First-principles data

Formula, Symmetry, Method, Result
LaSe3Ta, C2/m, r2SCAN, occupied Se 4p band center relative to the Fermi level -3.23 eV
LiNiU2S5, Cmc21, r2SCAN, occupied S 3p band center relative to the Fermi level -3.52 eV